{"formula": "FeON", "sg": "I4/mmm", "xc": "DFT-r2SCAN", "m_n* parallel to the (001) plane [m_0]": 4.0, "electron effective mass along [001] [m_0]": 3.6}
{"formula": "Cs2DyLuS4", "sg": "P-3m1", "xc": "r²SCAN+rVV10", "m_n* parallel to the (001) plane [m_0]": 0.45, "electron effective mass along [001] [m_0]": 0.58}
{"formula": "Ba6Ni5O15", "sg": "R32", "xc": "r²SCAN+U", "m_n* parallel to the (001) plane [m_0]": 6.2, "electron effective mass along [001] [m_0]": 3.4}
{"formula": "BaMgZnS3", "sg": "Cmcm", "xc": "DFT-r2SCAN", "electron effective mass along the a axis [m_0]": 0.25, "conduction-band effective mass along b [m_0]": 0.70, "electron effective mass along [001] [m_0]": 1.1}